Sc0.756In0.244 (in 10 T field; nominal Sc3In with 24.4% In) by measurement -> Sommerfeld coefficient 11 mJ/(mol K²)
Pd by measurement -> Sommerfeld coefficient 9.6 mJ/(mol K²)
Mo by measurement -> Sommerfeld coefficient 1.9 mJ/(mol K²)
K (low-temperature linear term, rough value) by measurement -> Sommerfeld coefficient 2 mJ/(mol K²)
UIn3 (Pm-3m, powder, AuCu3 type, compacted powder, not corrected for antiferromagnetic contribution) by measurement -> Sommerfeld coefficient 50 mJ/(mol K²)
Sc (high-purity, electrotransport refined, from 1-20 K data) by measurement -> Sommerfeld coefficient 10 mJ/(mol K²)
Nb0.6Mo0.4 (bcc) by measurement -> Sommerfeld coefficient 2.9 mJ/(mol K²)
V0.85Ti0.15 (Im-3m, bcc, normal state) by measurement -> Sommerfeld coefficient 10 mJ/(mol K²)
UCoAl (P-62m, ZrNiAl type, low-temperature C/T, lowest T or extrapolated to 0 K) by measurement -> Sommerfeld coefficient 68 mJ/(mol K²)
LaNi5 by measurement -> Sommerfeld coefficient 43 mJ/(mol K²)
PrOs4Sb12 (skutterudite, approximate) by measurement -> Sommerfeld coefficient 299 mJ/(mol K²)
TiH1.60 (δ) by measurement -> Sommerfeld coefficient 2.8 mJ/(mol K²)
CeIn3 (Pm-3m, AuCu3 type, at low temperatures) by measurement -> Sommerfeld coefficient 130 mJ/(mol K²)
Cu3Au (Fm-3m, disordered fcc (A1)) by measurement -> Sommerfeld coefficient 2.7 mJ/(mol K²)
UAu2In (Fm-3m, MnCu2Al type, low-temperature C/T, lowest T or extrapolated to 0 K) by measurement -> Sommerfeld coefficient 60 mJ/(mol K²)
UPt3 by measurement -> Sommerfeld coefficient 428 mJ/(mol K²)
URu1.2Re0.8Si2 (I4/mmm, ThCr2Si2 type) by measurement -> Sommerfeld coefficient 117 mJ/(mol K²)
LiVO1.9F0.1 (polycrystal, rhombohedral, from C/T vs T^2 fit, low-temperature upturn below 5 K) by measurement -> Sommerfeld coefficient 12 mJ/(mol K²)
YbFe4Sb12 (filled skutterudite, approximate, high-pressure synthesized, over 99% Yb filling) by measurement -> Sommerfeld coefficient 100 mJ/(mol K²)
Li0.61CoO2 (fit includes Schottky anomaly) by measurement -> Sommerfeld coefficient 17 mJ/(mol K²)